crystal, space group, case, method, remark, result
NiCr2O7, P21/c, temperature: 300, r²SCAN+U, without scattering by spins, "largest principal value of the r2SCAN+U BTE lattice thermal conductivity tensor at 300 K 1.89 W/mK; average lattice thermal conductivity of the isotopically pure crystal at 300 K (BTE, r2SCAN+U) 1.49 W/mK; lattice thermal conductivity along the b axis at 300 K (BTE, r2SCAN+U) 1.24 W/mK; κ_ph ∥ c (300 K, BTE, r2SCAN with Hubbard U) 1.41 W/mK"
MnV₅Cl₁₂, "P3̄m1, trigonal", temperature: 300, r²SCAN+U+rVV10, without scattering by spins, "largest principal value of the r2SCAN+U BTE lattice thermal conductivity tensor at 300 K 15.58 W/mK; average lattice thermal conductivity of the isotopically pure crystal at 300 K (BTE, r2SCAN+U) 10.87 W/mK; r2SCAN+U phonon thermal conductivity in the a direction at 300 K from Boltzmann transport theory 15.58 W/mK; lattice thermal conductivity along the b axis at 300 K (BTE, r2SCAN+U) 15.58 W/mK; κ_ph ∥ c (300 K, BTE, r2SCAN with Hubbard U) 0.76 W/mK"
K₄Cu₆O₅, "P6̄2c, hexagonal", temperature: 300, r²SCAN+U, -, "largest principal value of the r2SCAN+U BTE lattice thermal conductivity tensor at 300 K 0.81 W/mK; average lattice thermal conductivity of the isotopically pure crystal at 300 K (BTE, r2SCAN+U) 0.58 W/mK; Γ_4ph/Γ_total of heat-carrying phonons at 300 K (r2SCAN+U, BTE) 25.0 %; MFP above which phonons contribute half of κ_L at 300 K from the Boltzmann transport equation with r²SCAN+U 4.3 nm; r2SCAN+U phonon thermal conductivity in the a direction at 300 K from Boltzmann transport theory 0.46 W/mK; lattice thermal conductivity along the b axis at 300 K (BTE, r2SCAN+U) 0.46 W/mK"